Calculated properties

crystal; symmetry; case; theory; result
ordered EuS0.5Te0.5; No. 123; -; PBEsol; magnetization M 3.48 μB/atom
WSi; P213; -; HSE12s; D(E) averaged from about 0.2 eV below to about 0.2 eV above EF 0.429 states/eV per atom
MgCoGe; P4/nmm; neutral Mg vacancy, Mg-rich; r2SCAN; "formation energy before relaxation 1.61 eV; change in net magnetisation 0.0 μ_B"
TiPt3S3Te4Se; No. 8; (100) biaxial strain, ε = +2.4%; r²SCAN+D3(BJ); "distance from sulfur to the furthest atom in its first coordination sphere 2.459 angstrom; ε⊥ (normal to the (100) plane) -3.447 %"
LaNiBi2; No. 129; -; HSE06; D(E) averaged from about 0.2 eV below to about 0.2 eV above EF 0.464 states/eV per atom
chalcopyrite BeGeP2; -; -; r2SCAN; "powder SHG coefficient 25.4 pm/V; largest nonlinear optical coefficient d with fundamental and second harmonic polarised in the same direction 34.8 pm/V; nonlinear optical Miller delta δM 0.040 pm/V"
Mg2ZrSnO6; R3; electrons; HSE06+SOC; "Seebeck coefficient α for a doping density of 1e+18/cm³ at 300 K -400 μV K⁻¹; Seebeck coefficient α for a doping density of 1e+19/cm³ at 300 K -211 μV K⁻¹; Seebeck coefficient α for a doping density of 1e+20/cm³ at 300 K -87 μV K⁻¹; Seebeck coefficient α for a doping density of 1e+21/cm³ at 300 K -62 μV K⁻¹"
Ca2Mn(BO3)2; P-1; -; r²SCAN+U; maximum sphere-projected spin moment 4.23 μ_B
W2MoS6; No. 156; conduction electrons; HSE06+SOC; "Seebeck coefficient α for a doping density of 1e+18/cm³ at 900 K -657 μV K⁻¹; Seebeck coefficient α for a doping density of 1e+19/cm³ at 900 K -461 μV K⁻¹; Seebeck coefficient α for a doping density of 1e+20/cm³ at 900 K -272 μV K⁻¹; Seebeck coefficient α for a doping density of 1e+21/cm³ at 900 K -133 μV K⁻¹"
Hf2PdAs4; No. 115; -; PET-MAD-S 1.6 (machine-learned potential); average volume per atom 18.7 Å^3/atom
Ra4GdMn3O12; No. 166; -; r²SCAN+U; Fermi-level DOS including spin-orbit effects 0.47 per eV per atom
PbEuI4; No. 12; -; r²SCAN+rVV10; "calculated lowest direct bandgap 0.79 eV; calculated SOC-corrected band gap 0.11 eV"